r²SCAN predicts that HfTaSi in P4/mbm has a unit cell volume of 205.5 Å³ and a number of formula units Z of 4.